BaBi2O4 [C2/m], n-type carriers by r2SCAN+SOC -> highest power factor normalised by the relaxation time at 300 K 10 ×10¹⁰ W/(m K² s), highest power factor normalised by the relaxation time at 600 K 21 ×10¹⁰ W/(m K² s), highest power factor normalised by the relaxation time at 900 K 29 ×10¹⁰ W/(m K² s)
Li4Cr3Sn5O16 [Cm] by r2SCAN+U -> N(EF) including spin-orbit coupling 0.02 per eV per atom
Fe2O4Zn [P3m1] by r2SCAN+U shifted to the HSE06 gap -> long-wavelength index of refraction 2.16, optical dielectric constant 4.65, refractive index at 589 nm 2.26, static electronic birefringence 0.005, birefringence at 589 nm 0.004, energy at which direct absorption first reaches 1 per micrometre 3.15 eV [expt.: Fe2O4Zn (franklinite, Fd-3m): refractive index = 2.36 (at 671 nm, approximate, Li light, natural mineral)]
OSe2Tl6 [P-3m1] by DFT-LDA -> calculated band gap 0.25 eV
Ge2LaNiPd [P4/nmm] by DFT (r2SCAN) -> imaginary part of the interband dielectric function at 3 eV 9.9, imaginary part of the interband dielectric function at 5 eV 7.9
NaO4PZn [P21/c], Na_Zn defect by r2SCAN with HSE06 band edges (remark: further charges may be stable) -> E(-/0) - E_VBM 1.93 eV, E_CBM - E(-/0) 3.94 eV
AuBa3Cu [C2/m] by r2SCAN+rVV10 -> total spin mag. moment incl. SO coupling 0.20 μB per formula unit
Ir(100)/single-layer GaSe by r2SCAN+rVV10 with HSE06 band edges (remark: this method failed a lab check: a barrier's change between two contacts, against spectra) -> n-type Schottky barrier height 1.065 eV, p-type Schottky barrier height 1.923 eV
CaPPd3 [P4/nmm] by DFT (r2SCAN) -> C11 170 GPa, C12 62.5 GPa, C13 105 GPa, C33 191 GPa, C44 37.9 GPa, C66 51.0 GPa
Ir3MgSc2 [Cmmm] by DFT (r2SCAN) -> average net Bader charge per Sc atom 1.62 e, average net Bader charge per Mg atom 1.62 e, average net Bader charge per Ir atom -1.62 e
Al3AsInSb3 [Cm] by DFT (r2SCAN) (remark: without LO-TO splitting) -> ω_max(Γ) 345 cm⁻¹
CrFSb2 [I4/mmm] by DFT (r2SCAN) -> total magnetic moment per atom 0.00 Bohr magnetons per atom
Co2La8Rh3 [C2/m] by DFT (r2SCAN) -> La 5d PDOS per atom integrated over occupied states 2.1, DOS-weighted average of E − EF over occupied La 5d states -1.86 eV, La 4f PDOS per atom integrated over occupied states 0.2, DOS-weighted average of E − EF over occupied La 4f states -1.83 eV, Co 3d PDOS per atom integrated over occupied states 8.0, DOS-weighted average of E − EF over occupied Co 3d states -1.53 eV
Mn2O6Pd [P-31m], at T = 600 K by r2SCAN+U+rVV10 -> median heat-carrier speed in the most thermally conductive direction 3.9 km/s, κ-weighted median phonon lifetime for transport along the most conductive direction 9.4 ps
NiPt5 [Cmmm] by DFT (r2SCAN) -> magnetisation μ0M 0.29 T, spin polarization P at the Fermi energy -14 %
BiO8TeY2 [Cmmm] by DFT (r2SCAN) -> NN Te–O separation 1.92 Å, NN Bi–O separation 2.13 Å, NN Y–O separation 2.21 Å